r2SCAN+rVV10 with HSE06 band edges run on trigonal tellurium(10-10) covered by tetragonal germanium dioxide (100) finished: valence band lineup (film measured from the substrate) = -3.75 eV, conduction band lineup (film measured from the substrate) = -0.41 eV
r2SCAN+rVV10 with HSE06 band edges run on cubic barium sulfide (100) covered by NaCl-type lithium hydride (100) finished: valence band lineup (film measured from the substrate) = 0.04 eV, conduction band lineup (film measured from the substrate) = 0.93 eV
r2SCAN+rVV10 with HSE06 band edges run on P-4m2 AlInAs2(100) [zincblende (110)] on F-43m CdSe(110) (remark: not checked against measurements) finished: valence band lineup (film measured from the substrate) = 0.76 eV, conduction band lineup (film measured from the substrate) = 0.76 eV
r2SCAN+rVV10 with HSE06 band edges run on cubic scandium oxide (110) covered by rhombohedral aluminum fluoride (10-14) finished: valence band lineup (film measured from the substrate) = -2.88 eV, conduction band lineup (film measured from the substrate) = 2.18 eV
r2SCAN+rVV10 with HSE06 band edges run on Pca21 HfO2(100) on Pnma Sr3GeO(010) finished: valence band lineup (film measured from the substrate) = -5.52 eV, conduction band lineup (film measured from the substrate) = -0.14 eV
r2SCAN+rVV10 with HSE06 band edges run on silicon carbide (110) (F-43m) covered by rhombohedral thallium bismuth telluride (10-14) finished: valence band lineup (film measured from the substrate) = 1.04 eV, conduction band lineup (film measured from the substrate) = -0.992 eV
r2SCAN+rVV10 with HSE06 band edges run on P4/nbm BaAl2Te4(100) on R-3c TeO3(11-20) finished: valence band lineup (film measured from the substrate) = 2.92 eV, conduction band lineup (film measured from the substrate) = 1.78 eV
r2SCAN+rVV10 with HSE06 band edges run on cubic cadmium sulfide (110) covered by rhombohedral magnesium titanate (10-14) finished: valence band lineup (film measured from the substrate) = -1.98 eV, conduction band lineup (film measured from the substrate) = 1.18 eV
r2SCAN+rVV10 with HSE06 band edges run on cubic carbon(110) covered by orthorhombic lanthanum yttrium oxide (001) finished: valence band lineup (film measured from the substrate) = -2.04 eV, conduction band lineup (film measured from the substrate) = -0.990 eV
r2SCAN+rVV10 with HSE06 band edges run on rhombohedral KPrS2(10-14) covered by orthorhombic molybdenum trioxide (100) (remark: 4f levels left out) finished: valence band lineup (film measured from the substrate) = -2.57 eV, conduction band lineup (film measured from the substrate) = -2.45 eV
r2SCAN+rVV10 with HSE06 band edges run on R-3c LaAlO3(10-14) on Pnma LaCrO3(001) finished: valence band lineup (film measured from the substrate) = -0.928 eV, conduction band lineup (film measured from the substrate) = -0.0916 eV
r2SCAN+rVV10 with HSE06 band edges run on cubic cesium auride (100) covered by cubic barium oxide (100) finished: valence band lineup (film measured from the substrate) = 0.19 eV, conduction band lineup (film measured from the substrate) = 2.35 eV